DFT results

Within r2SCAN+rVV10 with HSE06 band edges, orthorhombic SiSe$_{2}$ (100) covered by HfO$_{2}$ (011) (Pbca) is found to have a valence band lineup (film measured from the substrate) of -1.05 eV and a conduction band lineup (film measured from the substrate) of 2.30 eV.
tetragonal CuGaS$_{2}$ (110) covered by CsCl-type TlCl (110) was studied in r2SCAN+rVV10 with HSE06 band edges, where its valence band lineup (film measured from the substrate) equals -1.25 eV and its conduction band lineup (film measured from the substrate) equals -1.16 eV.
Within r2SCAN+rVV10 with HSE06 band edges, F-43m GaP(110) on P42/m PdS(110) is found to have a valence band lineup (film measured from the substrate) of 0.46 eV and a conduction band lineup (film measured from the substrate) of 1.79 eV.
F-43m AlAs(110) on P-4m2 InGaP2(112) [zincblende (110)], fit 4 was studied in r2SCAN+rVV10 with HSE06 band edges (remark: this method missed its lab check), where its valence band lineup (film measured from the substrate) equals -0.19 eV and its conduction band lineup (film measured from the substrate) equals 0.01 eV.
trigonal SrZn$_{2}$As$_{2}$ (10$\bar{1}$1) covered by anti-Ruddlesden-Popper Ca$_{4}$P$_{2}$O (110) was studied in r2SCAN+rVV10 with HSE06 band edges, where its valence band lineup (film measured from the substrate) equals -0.82 eV and its conduction band lineup (film measured from the substrate) equals 0.13 eV.
tetragonal InGaSb$_{2}$ (112) [zincblende (110)] covered by tetragonal HgCdTe$_{2}$ (112) [zincblende (110)], coincidence cell 4 was studied in r2SCAN+rVV10 (remark: not checked against measurements), where its valence band lineup (film measured from the substrate) equals -0.40 eV and its conduction band lineup (film measured from the substrate) equals -0.21 eV.
tetragonal AlGaAs$_{2}$ (001) [zincblende (100)] covered by Ruddlesden-Popper Ca$_{3}$Ti$_{2}$O$_{7}$ (100) was studied in r2SCAN+rVV10 with HSE06 band edges, where its valence band lineup (film measured from the substrate) equals -2.95 eV.
cubic CdS (111)B covered by cubic AlAs (111)A, coincidence cell 3 was studied in HSE (remark: not checked against measurements), where its valence band lineup (film measured from the substrate) equals 0.73 eV and its conduction band lineup (film measured from the substrate) equals 0.60 eV.
tetragonal Ga$_{2}$AsP (100) [zincblende (110)] covered by monoclinic TiS$_{3}$ (10$\bar{1}$) was studied in r2SCAN+rVV10 with HSE06 band edges, where its valence band lineup (film measured from the substrate) equals 0.29 eV and its conduction band lineup (film measured from the substrate) equals -0.38 eV.
Within r2SCAN+rVV10 with HSE06 band edges, cubic ScPdSb (110) covered by cubic CdTe (110) is found to have a valence band lineup (film measured from the substrate) of -1.53 eV and a conduction band lineup (film measured from the substrate) of -0.637 eV.
Within r2SCAN+rVV10 with HSE06 band edges, rhombohedral MgCO$_{3}$ (10$\bar{1}$4) covered by tetragonal CaO$_{2}$ (001) is found to have a valence band lineup (film measured from the substrate) of 1.69 eV.
Within r2SCAN+rVV10 with HSE06 band edges, perovskite YScO$_{3}$ (100) covered by cubic NaCl (110) is found to have a valence band lineup (film measured from the substrate) of -1.44 eV and a conduction band lineup (film measured from the substrate) of -1.05 eV.
Within r2SCAN+rVV10 with HSE06 band edges, hexagonal WSe$_{2}$ (0001) covered by monoclinic ScAl$_{3}$N$_{4}$ (010) [wurtzite (11-20)] is found to have a valence band lineup (film measured from the substrate) of -1.01 eV and a conduction band lineup (film measured from the substrate) of 2.61 eV.
Within r2SCAN+rVV10 with HSE06 band edges, R-3c InF3(01-12) on P-3m1 Ba5Nb4O15(0001) is found to have a valence band lineup (film measured from the substrate) of -4.89 eV and a conduction band lineup (film measured from the substrate) of -2.55 eV.
tetragonal CdGeAs$_{2}$ (110) covered by tetragonal AgInS$_{2}$ (110) was studied in r2SCAN+rVV10 with dielectric-dependent hybrid r2SCAN band edges (remark: not checked against measurements), where its valence band lineup (film measured from the substrate) equals -1.00 eV and its conduction band lineup (film measured from the substrate) equals 0.30 eV.
Within r2SCAN+rVV10 with HSE06 band edges, cubic AlP (110) covered by hexagonal MoS$_{2}$ (0001) is found to have a valence band lineup (film measured from the substrate) of 0.60 eV and a conduction band lineup (film measured from the substrate) of -0.22 eV.
Pnma LaLuO3(100) on Fm-3m Na2S(110) was studied in r2SCAN+rVV10 with HSE06 band edges, where its valence band lineup (film measured from the substrate) equals -0.619 eV and its conduction band lineup (film measured from the substrate) equals 2.35 eV.
Within r2SCAN+rVV10 with dielectric-dependent hybrid r2SCAN band edges, cubic Si (110) covered by cubic CuCl (110) (remark: this method missed its lab check) is found to have a valence band lineup (film measured from the substrate) of -0.96 eV and a conduction band lineup (film measured from the substrate) of 0.97 eV.
Pm-3m RbHgF3(110) on Pm-3m ScF3(110) was studied in r2SCAN+rVV10 with HSE06 band edges, where its valence band lineup (film measured from the substrate) equals 3.01 eV and its conduction band lineup (film measured from the substrate) equals -3.56 eV.
Within r2SCAN+rVV10 with dielectric-dependent hybrid r2SCAN band edges, tetragonal MgSiAs$_{2}$ (101) covered by tetragonal AgInS$_{2}$ (101), coincidence cell 2 (remark: this method missed its lab check) is found to have a valence band lineup (film measured from the substrate) of -0.03 eV and a conduction band lineup (film measured from the substrate) of -0.25 eV.
Within r2SCAN+rVV10 with HSE06 band edges, cubic SrTiO$_{3}$ (100) covered by cubic Th$_{3}$P$_{4}$ (100) is found to have a valence band lineup (film measured from the substrate) of 2.81 eV and a conduction band lineup (film measured from the substrate) of 0.03 eV.
monoclinic Nb$_{2}$O$_{5}$ (111) covered by tetragonal TeO$_{2}$ (110) was studied in r2SCAN+rVV10 with HSE06 band edges, where its valence band lineup (film measured from the substrate) equals 0.23 eV and its conduction band lineup (film measured from the substrate) equals 0.25 eV.
Within r2SCAN+rVV10 with HSE06 band edges, trigonal Te (10$\bar{1}$0) covered by rhombohedral Sr$_{3}$P$_{2}$O$_{8}$ (01$\bar{1}$2) is found to have a valence band lineup (film measured from the substrate) of -2.87 eV and a conduction band lineup (film measured from the substrate) of 4.25 eV.
monoclinic AlGa$_{3}$N$_{4}$ (010) [wurtzite (11-20)] covered by cubic MgAl$_{2}$O$_{4}$ (111) was studied in r2SCAN+rVV10 with HSE06 band edges, where its valence band lineup (film measured from the substrate) equals -1.45 eV and its conduction band lineup (film measured from the substrate) equals 2.09 eV.